Q: What does DFT (r2SCAN) give for FeRhIr2 in I-4m2?
A: The magnetic moment per formula unit is 0.00 μB.